## NiCuAl (space group I4mm)
BLYP results
enthalpy of formation: -0.33 eV atom⁻¹

## ThAsTe (space group P4/nmm), treated as non-magnetic
r²SCAN+rVV10 results
enthalpy of formation: -1.37 eV atom⁻¹

## Sr5Sn3 (space group I4/mcm)
r²SCAN+rVV10 results
enthalpy of formation: -0.78 eV atom⁻¹

## Na2AuBi (space group P63/mmc)
DFT (r2SCAN) results
enthalpy of formation: -0.41 eV atom⁻¹

## BaP2O3N2 (space group Pmn21)
DFT (r2SCAN) results
enthalpy of formation: -2.03 eV atom⁻¹

## CsYCdSe3 (space group Cmcm)
DFT (PBE) results
enthalpy of formation: -1.39 eV atom⁻¹

## cubic BaPbO3 (space group Pm-3m)
DFT (r2SCAN) results
enthalpy of formation: -1.90 eV atom⁻¹

## CaBi3 (space group Cmcm)
DFT (r2SCAN) results
enthalpy of formation: -0.41 eV atom⁻¹

## Sr2BiAlO6 (space group R-3)
rev-vdW-DF2 results
enthalpy of formation: -2.44 eV atom⁻¹

## Tl4(OCN)Cl3 (space group R3m)
DFT (r2SCAN) results
enthalpy of formation: -0.88 eV atom⁻¹

## BaICl (space group Pnma)
r²SCAN+rVV10 results
enthalpy of formation: -2.62 eV atom⁻¹

## Cu2B3S4 (space group R3m)
DFT (PBE) results
enthalpy of formation: -0.22 eV atom⁻¹

## HfTi3N4 (space group P4/mmm)
DFT (PBE) results
enthalpy of formation: -1.72 eV atom⁻¹

## ScRh2Sn (space group Fm-3m)
DFT (r2SCAN) results
enthalpy of formation: -0.92 eV atom⁻¹

## ZrSnGeSi3N8 (space group Pm)
MACE-MPA-0 (machine-learned potential) results
enthalpy of formation: -0.60 eV atom⁻¹

## ScCo2B2 (space group I4/mmm)
DFT (PBE) results
enthalpy of formation: -0.62 eV atom⁻¹

## Na2Ag (space group I4/mcm)
DFT (r2SCAN) results
enthalpy of formation: -0.01 eV atom⁻¹

## HfWO5 (space group P-1)
DFT (PBE) results
enthalpy of formation: -2.68 eV atom⁻¹

## LaBeSi (space group P-6m2)
DFT (r2SCAN) results
enthalpy of formation: -0.61 eV atom⁻¹

## GeSiCSn (space group P-4m2)
DFT (LDA) results
enthalpy of formation: 0.54 eV atom⁻¹

## Sr2TiZrSe6 (space group P4/mmm)
DFT (PBE) results
remark: doubtful: it includes the strain energy of another functional's geometry
enthalpy of formation: -1.32 eV atom⁻¹

## NaLi2BO3 (space group Imm2)
DFT (r2SCAN) results
enthalpy of formation: -2.31 eV atom⁻¹

## KPtTl (space group Pnma)
DFT (r2SCAN) results
enthalpy of formation: -0.26 eV atom⁻¹

## K2O2 (space group Cmce)
hybrid DFT (HSE06) results
enthalpy of formation: -1.03 eV atom⁻¹
measured: formation enthalpy -1.28 eV/atom (298.15 K)